MACE-MPA-0+D3(BJ) (machine-learned potential) gives tetragonal CdGeN2 [I-42d, No. 122] a unit-cell volume of 211.3 Å³, a number of atoms in the cell of 16 and a volume per atom of 13.21 Å³.
r2SCAN gives triclinic TaScCa2O6 [P-1, No. 2] a unit-cell volume of 489.6 Å³ and a number of formula units Z of 4.
MACE-MPA-0 (machine-learned potential) gives orthorhombic C2Si3 [Imm2, No. 44] a unit-cell volume (Z = 4) of 243.1 Å³.
r2SCAN+D3(BJ)-ATM gives monoclinic AgAuCs4As2 [C2/m, No. 12] a unit-cell volume of 574.0 Å³, a number of atoms in the cell of 16 and a volume per atom of 35.87 Å³.
r2SCAN predicts that orthorhombic AgBa [Pnma, No. 62] has a unit-cell volume (Z = 4) of 288.4 Å³.
r2SCAN gives monoclinic Nb7Cr3 [C2/m, No. 12] a unit-cell volume (20 atoms) of 320.9 Å³.
r2SCAN gives tetragonal BeCu2SiTe4 [I-4, No. 82] a unit-cell volume (Z = 2) of 400.5 Å³.
r2SCAN gives ZrCoRuAl [P42/mmc] a unit-cell volume (Z = 8) of 468.8 Å³.
PET-OMAD-S (machine-learned potential) predicts that monoclinic ordered In2Se0.5S0.5 [C2/m, No. 12] has a unit-cell volume (24 atoms) of 596.2 Å³ and a volume per atom of 24.84 Å³.
PET-OMat-S (machine-learned potential) gives monoclinic Au2Pd6Re [C2/m, No. 12] a unit-cell volume of 281.9 Å³ and a number of formula units Z of 2.
r2SCAN+SOC gives monoclinic W3Ta2Mo [P2/m, No. 10] a unit-cell volume of 98.58 Å³ and a number of formula units Z of 1.
r2SCAN+rVV10 predicts that orthorhombic HfK4Te4 [Pnma, No. 62] has a unit-cell volume of 1477 Å³ and a number of atoms in the cell of 36.
r2SCAN gives rhombohedral Mg3N2 [R-3c, No. 167] a unit-cell volume (hexagonal axes) of 358.8 Å³ and a number of atoms in the cell of 30.
r2SCAN predicts that zinc-blende Si0.5Ge0.5 [F-43m, No. 216] has a unit-cell volume (8 atoms) of 171.7 Å³ and a volume per atom of 21.46 Å³.
r2SCAN gives rhombohedral Ti2MgLi2N4 [R3m, No. 160] a unit-cell volume (hexagonal axes) of 262.7 Å³ and a number of atoms in the cell of 27.
HSE06 predicts that rhombohedral LiSbO3 [R-3c, No. 167] has a unit-cell volume (hexagonal axes) of 308.4 Å³ and a number of atoms in the cell of 30.
vdW-DF3-opt2 predicts that tetragonal Ta4BaS6 [P4/mmm, No. 123] has a unit-cell volume (Z = 1) of 215.6 Å³.
HSE06 gives monoclinic Sc4PAsBiSb [P2/m, No. 10] a unit-cell volume (Z = 1) of 180.6 Å³.
rev-vdW-DF2 gives Y2CI2 [R-3m] a unit-cell volume (hexagonal axes, 15 atoms) of 400.1 Å³.
PBE gives hexagonal Os9Ca2B6 [P6/mmm, No. 191] a unit-cell volume (Z = 1) of 240.7 Å³ and a volume per atom of 14.16 Å³.
r2SCAN predicts that Ir8Zn7B2 [I4/mmm] has a unit-cell volume of 442.7 Å³, a number of atoms in the cell of 34 and a volume per atom of 13.02 Å³.
r2SCAN predicts that tetragonal WV [P4/nmm, No. 129] has a unit-cell volume of 58.14 Å³ and a number of formula units Z of 2.
r2SCAN+rVV10 predicts that rhombohedral ScAuSe2 [R-3m, No. 166] has a unit-cell volume (hexagonal axes) of 307.1 Å³ and a number of atoms in the cell of 12.
MS-PBEl predicts that CaMgLa4Se3S3 [P2/m] has a unit-cell volume of 308.1 Å³ and a number of formula units Z of 1.